First-principles data

r2SCAN predicts that La3Ir2Ga2 [Pbcm] has an energy above the hull (EAH) of 0.0 meV/atom, a cohesive energy of 5.36 eV atom⁻¹, a DOS at the Fermi level of 0.51 per eV per atom, an unenhanced Sommerfeld coefficient γ of 8.33 mJ/(mol K²), a density of 9.47 g/cm^3 and a formation energy per atom including spin-orbit coupling of -0.818 eV atom⁻¹.

r2SCAN predicts that V4Mn3Co [Pmmm, orthorhombic] has an energy above the hull (EAH) of 45 meV/atom, a cohesive energy of 4.30 eV atom⁻¹, a DOS at the Fermi level of 0.53 per eV per atom, an unenhanced Sommerfeld coefficient γ of 9.92 mJ/(mol K²) and a density of 7.01 g/cm^3.

r2SCAN predicts that scheelite-type LiBiF4 has an isochoric heat capacity CV at T = 50 K of 29.4 J/(mol K), an isochoric heat capacity CV at T = 100 K of 68.4 J/(mol K), an isochoric heat capacity CV at T = 200 K of 113.4 J/(mol K), an isochoric heat capacity CV at T = 298 K of 130.8 J/(mol K), an isochoric heat capacity CV at T = 600 K of 144.6 J/(mol K) and an isochoric heat capacity CV at T = 1000 K of 147.6 J/(mol K).

r2SCAN gives A15 Nb3Bi an isochoric heat capacity CV at T = 50 K of 27.6 J/(mol K), an isochoric heat capacity CV at T = 100 K of 66.0 J/(mol K), an isochoric heat capacity CV at T = 200 K of 89.2 J/(mol K), an isochoric heat capacity CV at T = 298 K of 94.8 J/(mol K), an isochoric heat capacity CV at T = 600 K of 98.4 J/(mol K) and an isochoric heat capacity CV at T = 1000 K of 99.2 J/(mol K).

PBEsol+DMFT gives FeTi [R-3m, rhombohedral] an electronic specific-heat coefficient γ of 1.528 mJ/(mol K²). When FeTi (CsCl type, Pm-3m) is measured, the Sommerfeld coefficient is 0.18 mJ/(mol K²) (annealed).

r2SCAN predicts that TiTa5C6 [C2/m] has an energy above the hull (EAH) of 0.0 meV/atom, a cohesive energy of 8.29 eV atom⁻¹, a DOS at the Fermi level of 0.31 per eV per atom, an unenhanced Sommerfeld coefficient γ of 8.8 mJ/(mol K²), a density of 12.94 g/cm^3 and a formation energy per atom including spin-orbit coupling of -0.767 eV atom⁻¹.

r2SCAN predicts that K5La4Si4O16F [I-4] has an isochoric heat capacity CV at T = 50 K of 111 J/(mol K), an isochoric heat capacity CV at T = 100 K of 291 J/(mol K), an isochoric heat capacity CV at T = 200 K of 474 J/(mol K), an isochoric heat capacity CV at T = 298 K of 567 J/(mol K), an isochoric heat capacity CV at T = 600 K of 684 J/(mol K) and an isochoric heat capacity CV at T = 1000 K of 723 J/(mol K).

PBEsol+DMFT predicts that Mn3ReAl2 [Amm2, orthorhombic] has an electronic specific-heat coefficient γ of 16.740 mJ/(mol K²).

PET-OMAD-S (machine-learned potential) predicts that Ga2Te5 [I4/m, tetragonal] has an entropy at 298.15 K of 304.64 J/(mol K).

PBEsol predicts that ZrPbTe [P4/nmm, tetragonal] has an entropy at 298.15 K of 125.85 J/(mol K).

PET-OMAD-S (machine-learned potential) gives BaGaAs [P3m1] a lowest optical-branch frequency at the BZ center (negative for an imaginary mode) of 103.4 cm⁻¹, an isotropically averaged linear thermal expansion coefficient (TEC) at 300 K of 15.71 ×10⁻⁶ K⁻¹, a mode-averaged Grüneisen parameter at T = 300 K of 1.357, a Cp (300 K) of 74.25 J/(mol K) and an entropy at 298.15 K of 130.95 J/(mol K).

PBEsol+DMFT predicts that Sc5Co4In [P4/mmm, tetragonal] has an electronic specific-heat coefficient γ of 27.51 mJ/(mol K²).